Task: estimate the PBEsol+DMFT result for Ta3MoN2 (space group P3m1) (+1.5% (0001) biaxial strain).
Answer: electronic specific heat coefficient C_el/T 8.448 mJ/(mol K²)

Task: estimate the PET-OMAD-S (machine-learned potential) result for InAlB2N4 (space group Pm).
Answer: lowest ω_opt(Γ) (< 0 if imaginary) 146.8 cm^-1, average linear thermal expansion coefficient at 300 K 4.690 10⁻⁶/K, Gruneisen gamma at 300 K 1.224, C_p at 300 K 116.08 J/(mol K) and entropy at 298.15 K 85.12 J/(mol K)

Task: estimate the PBEsol+DMFT result for CrReNi8 (space group P4/m).
Answer: electronic specific heat coefficient C_el/T 42.15 mJ/(mol K²)

Q: What does r²SCAN give for YCu2F6 (space group C2/m)?
A: The E_above_hull is 120 meV atom⁻¹, the E_coh per atom is 4.70 eV per atom, the total DOS at the Fermi energy is 0.36 per eV per atom, the Sommerfeld parameter γ from the bare DOS at E_F is 7.56 mJ/(mol K²) and the mass density is 4.50 g/cm^3.

Q: What does PBEsol+DMFT give for HfMoZrCN2 (space group Cmcm) (at 8 GPa)?
A: The electronic specific heat coefficient C_el/T is 10.674 mJ/(mol K²).

Task: estimate the r²SCAN result for BaCuAu (space group P-6m2).
Answer: E_above_hull 58 meV atom⁻¹, E_coh per atom 3.59 eV per atom, total DOS at the Fermi energy 0.34 per eV per atom, Sommerfeld parameter γ from the bare DOS at E_F 2.43 mJ/(mol K²), mass density 8.32 g/cm^3 and formation energy per atom including spin-orbit coupling -0.468 eV per atom

Task: estimate the a learned potential, harmonic, on a structure that the potential relaxed and DFT didn't result for RbLaSi2Te2O12 (space group P312).
Answer: upper-to-lower edge frequency ratio of the lowest phonon band gap (machine-learning potential, 1 if no gap) 1.07, zero-point energy from a machine-learned potential 81.9 meV atom⁻¹ and vibrational contribution to the entropy at T = 298 K (ML potential) 301 J/(mol K)

Task: estimate the r²SCAN result for a-Fe51Ni18Nb11B20 (at.%) (remark: a learned potential made the glass).
Answer: S_vib(300 K) 3.09 k_B per atom and zero-point energy (ZPE) 47.5 meV atom⁻¹

Q: What does r2SCAN+rVV10 give for non-crystalline (SiO2)0.974(Al2O3)0.026 (remark: a learned potential made the glass; the cells have voids)?
A: The S_vib(300 K) is 1.66 k_B per atom and the zero-point energy (ZPE) is 105 meV atom⁻¹.

Q: What does r²SCAN give for Zr2TiNiPd3As4 (space group Pm)?
A: The E_above_hull is 26 meV atom⁻¹, the E_coh per atom is 4.90 eV per atom, the total DOS at the Fermi energy is 0.13 per eV per atom, the Sommerfeld parameter γ from the bare DOS at E_F is 3.5 mJ/(mol K²) and the mass density is 8.01 g/cm^3.

Task: estimate the r2SCAN+rVV10 result for BaCaSnSb2 (space group Cmc21).
Answer: phonon entropy at 50 K 49.0 J/(mol K), phonon entropy at 100 K 110.0 J/(mol K), phonon entropy at 200 K 188.5 J/(mol K), phonon entropy at 298 K 236.5 J/(mol K), phonon entropy at 600 K 322.5 J/(mol K) and phonon entropy at 1000 K 386.0 J/(mol K)

Task: estimate the r²SCAN result for Cs2WO4 (space group Pnma).
Answer: phonon entropy at 50 K 62.3 J/(mol K), phonon entropy at 100 K 123.9 J/(mol K), phonon entropy at 200 K 203.7 J/(mol K), phonon entropy at 298 K 258.3 J/(mol K), phonon entropy at 600 K 365.4 J/(mol K) and phonon entropy at 1000 K 450.8 J/(mol K)

Q: What does r2SCAN+U give for inverse spinel NiFe2O4 (space group Imma)?
A: The heat capacity at constant volume (50 K) is 11.2 J/(mol K), the heat capacity at constant volume (100 K) is 45.5 J/(mol K), the heat capacity at constant volume (200 K) is 103.6 J/(mol K), the heat capacity at constant volume (298 K) is 133.7 J/(mol K), the heat capacity at constant volume (600 K) is 162.4 J/(mol K) and the heat capacity at constant volume (1000 K) is 170.1 J/(mol K).
Measurements on NiFe2O4 (spinel, Fd-3m) find a heat capacity of 146 J/(mol K) (powder, 298.16 K).

Q: What does PBEsol+DMFT give for Ni2SnSb (space group R-3m)?
A: The electronic specific heat coefficient C_el/T is 6.652 mJ/(mol K²).

Q: What does r²SCAN give for Nb6VRh (space group I4/mmm)?
A: The E_above_hull is 47 meV atom⁻¹, the E_coh per atom is 6.22 eV per atom, the total DOS at the Fermi energy is 0.73 per eV per atom, the Sommerfeld parameter γ from the bare DOS at E_F is 13.68 mJ/(mol K²) and the mass density is 8.75 g/cm^3.

Task: estimate the r²SCAN result for ScF3 (space group R-3c).
Answer: heat capacity at constant volume (50 K) 18.4 J/(mol K), heat capacity at constant volume (100 K) 43.2 J/(mol K), heat capacity at constant volume (200 K) 70.8 J/(mol K), heat capacity at constant volume (298 K) 83.6 J/(mol K), heat capacity at constant volume (600 K) 95.2 J/(mol K) and heat capacity at constant volume (1000 K) 98.0 J/(mol K)
In experiments on ScF3 (Pm-3m), the heat capacity is 83.7 J/(mol K) (298.15 K).

Q: What does PBEsol+DMFT give for rock salt TiN?
A: The electronic specific heat coefficient C_el/T is 2.336 mJ/(mol K²).
When it is measured, the Sommerfeld coefficient is 3.3 mJ/(mol K²) (B1, low-temperature specific heat).

Q: What does PBEsol give for wurtzite MgSe (space group P63mc)?
A: The lowest ω_opt(Γ) (< 0 if imaginary) is 53.87 cm^-1, the average linear thermal expansion coefficient at 300 K is 4.049 10⁻⁶/K, the Gruneisen gamma at 300 K is 0.399, the C_p at 300 K is 46.06 J/(mol K) and the entropy at 298.15 K is 66.84 J/(mol K).
When MgSe (phase not stated) is measured, the standard entropy is 62.8 J/(mol K) (298 K). When MgSe (rock salt, Fm-3m) is measured, the heat capacity is 47.98 J/(mol K) (298 K).

Q: What does r²SCAN give for CrMn4Co3 (space group P4/mmm)?
A: The E_above_hull is 46 meV atom⁻¹, the E_coh per atom is 3.96 eV per atom, the total DOS at the Fermi energy is 0.56 per eV per atom, the Sommerfeld parameter γ from the bare DOS at E_F is 10.56 mJ/(mol K²) and the mass density is 7.74 g/cm^3.

Q: What does r2SCAN+rVV10 give for LiScPuCl6 (space group P-31c)?
A: The E_above_hull is 38 meV atom⁻¹, the E_coh per atom is 4.28 eV per atom, the total DOS at the Fermi energy is 0.38 per eV per atom, the Sommerfeld parameter γ from the bare DOS at E_F is 8.10 mJ/(mol K²), the mass density is 3.81 g/cm^3 and the formation energy per atom including spin-orbit coupling is -2.315 eV per atom.

Task: estimate the PBEsol+DMFT result for V2Zr2S5Se3 (space group Pm).
Answer: electronic specific heat coefficient C_el/T 41.72 mJ/(mol K²)

Q: What does r2SCAN+rVV10 give for In7GaBi2 (space group C2/c)?
A: The E_above_hull is 44 meV atom⁻¹, the E_coh per atom is 2.64 eV per atom, the total DOS at the Fermi energy is 0.40 per eV per atom, the Sommerfeld parameter γ from the bare DOS at E_F is 9.5 mJ/(mol K²), the mass density is 7.89 g/cm^3 and the formation energy per atom including spin-orbit coupling is 0.027 eV per atom.

Q: What does r²SCAN give for InGeSbO6 (space group P42nm)?
A: The heat capacity at constant volume (50 K) is 17.1 J/(mol K), the heat capacity at constant volume (100 K) is 58.5 J/(mol K), the heat capacity at constant volume (200 K) is 124.2 J/(mol K), the heat capacity at constant volume (298 K) is 162.9 J/(mol K), the heat capacity at constant volume (600 K) is 205.2 J/(mol K) and the heat capacity at constant volume (1000 K) is 216.9 J/(mol K).

Task: estimate the r²SCAN result for HoCu2Ge2 (space group I4/mmm).
Answer: E_above_hull 0.0 meV atom⁻¹, total DOS at the Fermi energy 0.21 per eV per atom, Sommerfeld parameter γ from the bare DOS at E_F 2.45 mJ/(mol K²) and mass density 8.82 g/cm^3

Q: What does r²SCAN give for LuAg6O8Cl (space group Fm-3m)?
A: The E_above_hull is 0.0 meV atom⁻¹, the E_coh per atom is 3.64 eV per atom, the total DOS at the Fermi energy is 0.58 per eV per atom, the Sommerfeld parameter γ from the bare DOS at E_F is 21.8 mJ/(mol K²) and the mass density is 6.83 g/cm^3.

Task: estimate the r²SCAN result for Mg3NiPt2 (space group Cmmm).
Answer: E_above_hull 39 meV atom⁻¹, E_coh per atom 4.17 eV per atom, total DOS at the Fermi energy 0.23 per eV per atom, Sommerfeld parameter γ from the bare DOS at E_F 3.30 mJ/(mol K²), mass density 9.67 g/cm^3 and formation energy per atom including spin-orbit coupling -0.622 eV per atom

Task: estimate the r²SCAN result for ordered VW1.5Mo0.5 (space group C2/m).
Answer: E_above_hull 26 meV atom⁻¹, E_coh per atom 6.56 eV per atom, total DOS at the Fermi energy 0.48 per eV per atom, Sommerfeld parameter γ from the bare DOS at E_F 3.42 mJ/(mol K²), mass density 13.87 g/cm^3 and formation energy per atom including spin-orbit coupling -0.071 eV per atom

Task: estimate the r2SCAN+rVV10 result for antifluorite Rb2O (space group Fm-3m).
Answer: heat capacity at constant volume (50 K) 33.0 J/(mol K), heat capacity at constant volume (100 K) 55.5 J/(mol K), heat capacity at constant volume (200 K) 68.4 J/(mol K), heat capacity at constant volume (298 K) 71.7 J/(mol K), heat capacity at constant volume (600 K) 74.1 J/(mol K) and heat capacity at constant volume (1000 K) 74.4 J/(mol K)
Experiment gives it a heat capacity of 74 J/(mol K) (298.15 K).

Q: What does r²SCAN give for Ca2Ag3Au2 (space group C2/m)?
A: The E_above_hull is 43 meV atom⁻¹, the E_coh per atom is 3.26 eV per atom, the total DOS at the Fermi energy is 0.32 per eV per atom, the Sommerfeld parameter γ from the bare DOS at E_F is 5.32 mJ/(mol K²), the mass density is 8.69 g/cm^3 and the formation energy per atom including spin-orbit coupling is -0.456 eV per atom.

Q: What does r²SCAN give for Cu3Au6Zn2 (space group P-1)?
A: The E_above_hull is 24 meV atom⁻¹, the E_coh per atom is 3.30 eV per atom, the total DOS at the Fermi energy is 0.27 per eV per atom, the Sommerfeld parameter γ from the bare DOS at E_F is 7.2 mJ/(mol K²), the mass density is 14.85 g/cm^3 and the formation energy per atom including spin-orbit coupling is -0.110 eV per atom.

Q: What does r2SCAN+rVV10 give for BaAu4Bi2 (space group I4/mmm)?
A: The E_above_hull is 137 meV atom⁻¹, the E_coh per atom is 3.49 eV per atom, the total DOS at the Fermi energy is 0.36 per eV per atom, the Sommerfeld parameter γ from the bare DOS at E_F is 6.02 mJ/(mol K²), the mass density is 12.79 g/cm^3 and the formation energy per atom including spin-orbit coupling is -0.220 eV per atom.

Task: estimate the r²SCAN result for Zr3Cu2Zn7 (space group R-3m).
Answer: E_above_hull 18 meV atom⁻¹, E_coh per atom 3.22 eV per atom, total DOS at the Fermi energy 0.45 per eV per atom, Sommerfeld parameter γ from the bare DOS at E_F 12.7 mJ/(mol K²) and mass density 7.65 g/cm^3